crystal	theory	remark	result
tetragonal InGaAs<sub>2</sub> (112) [zincblende (110)]/tetragonal AlInAs<sub>2</sub> (100) [zincblende (110)], coincidence cell 3	r²SCAN+rVV10	-	ideal work of adhesion 1.68 J m-2; closest atomic contact across the interface 2.46 angstrom; interface dipole energy -0.12 eV
P63/mmc Mg(0001) on P63/mcm Ta5N6(0001)	r²SCAN+rVV10	-	ideal work of separation (W<sub>sep</sub>) 2.06 J m-2; minimum distance across the interface d<sub>min</sub> 2.30 angstrom; ΔΦ (Mg relative to Ta<sub>5</sub>N<sub>6</sub>) -0.163 eV
cubic indium phosphide (110)/cubic germanium (110)	r²SCAN+rVV10	-	ideal work of adhesion 2.09 J m-2; closest atomic contact across the interface 2.35 angstrom; interface dipole energy -0.14 eV
orthorhombic magnesium silicon nitride (100)/tetragonal tin dioxide (110), coincidence cell 2	r²SCAN+rVV10	-	ideal work of separation (W<sub>sep</sub>) 1.93 J m-2; minimum distance across the interface d<sub>min</sub> 1.72 angstrom; interface dipole potential -0.537 eV
tetragonal barium titanate (110)/orthorhombic lanthanum indate (100)	r²SCAN+rVV10	-	ideal work of separation (W<sub>sep</sub>) 2.59 J m-2; minimum distance across the interface d<sub>min</sub> 1.91 angstrom; interface dipole potential 0.09 eV
Pm-3m LiTl(100) on Fm-3m TaN(100)	r²SCAN+rVV10	-	ideal work of separation (W<sub>sep</sub>) 1.16 J m-2; minimum distance across the interface d<sub>min</sub> 2.00 angstrom; ΔΦ (LiTl relative to TaN) -0.579 eV
cubic barium zirconate (110)/anti-bixbyite magnesium phosphide (110)	r²SCAN+rVV10	-	ideal work of separation (W<sub>sep</sub>) 1.91 J m-2; minimum distance across the interface d<sub>min</sub> 1.92 angstrom; interface dipole potential -0.97 eV
orthorhombic Ca<sub>3</sub>AsN (110)/zircon-type hafnium silicate (100)	r²SCAN+rVV10	-	ideal work of separation (W<sub>sep</sub>) 1.01 J m-2; minimum distance across the interface d<sub>min</sub> 2.37 angstrom; interface dipole potential -0.97 eV
Pnma Ca2Ge(100) on P-3m1 CaMg2As2(0001)	r²SCAN+rVV10	-	ideal work of separation (W<sub>sep</sub>) 0.969 J m-2; minimum distance across the interface d<sub>min</sub> 2.58 angstrom; interface dipole potential -0.283 eV
zinc-blende zinc telluride (110)/orthorhombic barium chloride (100)	r²SCAN+rVV10	-	ideal work of separation (W<sub>sep</sub>) 0.42 J m-2; minimum distance across the interface d<sub>min</sub> 2.44 angstrom; interface dipole potential 0.60 eV
tetragonal TiAlN<sub>2</sub> (001) [rock salt (100)]/rhombohedral Ca<sub>2</sub>PI (10-14)	r²SCAN+rVV10	this method failed a lab check: work of separation	ideal work of separation (W<sub>sep</sub>) 0.89 J m-2
cubic iridium (110)/antiperovskite Sr<sub>3</sub>BiN (110)	r²SCAN+rVV10	this method failed a lab check: work of separation	ideal work of separation (W<sub>sep</sub>) 2.61 J m-2
orthorhombic AuSn<sub>4</sub> (001)/tetragonal InGaP<sub>2</sub> (100) [zincblende (110)]	r²SCAN+rVV10	this method failed a lab check: work of separation	ideal work of separation (W<sub>sep</sub>) 0.94 J m-2
gold (001) on top of rutile-type magnesium fluoride (100)	r²SCAN+rVV10	this method failed a lab check: a work of adhesion's change between two substrates	separation work 0.32 J m-2; work of adhesion (capped at twice the metal surface energy) 0.32 J m-2; θ<sub>c</sub> 141 °
Fm-3m Au(111) on Fm-3m SrO(100)	r²SCAN+rVV10	this method failed a lab check: work of separation	ideal work of separation (W<sub>sep</sub>) 0.845 J m-2
hexagonal pentatitanium trisilicide (0001)/hexagonal AuSn (0001)	r²SCAN+rVV10	-	ideal work of separation (W<sub>sep</sub>) 3.14 J m-2; minimum distance across the interface d<sub>min</sub> 2.44 angstrom; ΔΦ (Ti<sub>5</sub>Si<sub>3</sub> relative to AuSn) -1.72 eV
tetragonal Ga<sub>2</sub>AsP (001) [zincblende (100)]/tetragonal strontium tungstate (001)	r²SCAN+rVV10	-	ideal work of separation (W<sub>sep</sub>) 0.88 J m-2; minimum distance across the interface d<sub>min</sub> 2.07 angstrom; interface dipole potential 1.18 eV
tetragonal tin (100)/orthorhombic Pd<sub>3</sub>B (010)	r²SCAN+rVV10	-	ideal work of separation (W<sub>sep</sub>) 2.69 J m-2; minimum distance across the interface d<sub>min</sub> 2.68 angstrom; ΔΦ (Sn relative to Pd<sub>3</sub>B) -0.295 eV
tetragonal neodymium oxytelluride (101)/tetragonal dysprosium oxytelluride (101), coincidence cell 2	r²SCAN+rVV10	-	ideal work of separation (W<sub>sep</sub>) 2.52 J m-2; minimum distance across the interface d<sub>min</sub> 2.21 angstrom; interface dipole potential -0.552 eV
WC-type zirconium monotelluride (10-10)/monoclinic arsenic trisulfide (010), coincidence cell 2	r²SCAN+rVV10	this method failed a lab check: work of separation	ideal work of separation (W<sub>sep</sub>) 0.270 J m-2
trigonal tantalum hemicarbide (0001)/tetragonal zinc tin phosphide (101)	r²SCAN+rVV10	this method failed a lab check: work of separation	ideal work of separation (W<sub>sep</sub>) 3.45 J m-2
hexagonal silicon nitride (10-10)/tetragonal copper aluminum disulfide (101)	r²SCAN+rVV10	-	ideal work of separation (W<sub>sep</sub>) 1.37 J m-2; minimum distance across the interface d<sub>min</sub> 1.73 angstrom; interface dipole potential -0.710 eV
trigonal germanium dioxide (10-10)/orthorhombic BaSiN<sub>2</sub> (010)	r²SCAN+rVV10	-	ideal work of separation (W<sub>sep</sub>) 1.08 J m-2; minimum distance across the interface d<sub>min</sub> 2.46 angstrom; interface dipole potential 3.74 eV
R-3m PtCoO2(11-20) on Fm-3m TiN(100), fit 2	r²SCAN+rVV10	-	ideal work of separation (W<sub>sep</sub>) 2.22 J m-2; minimum distance across the interface d<sub>min</sub> 2.01 angstrom; ΔΦ (PtCoO<sub>2</sub> relative to TiN) 2.07 eV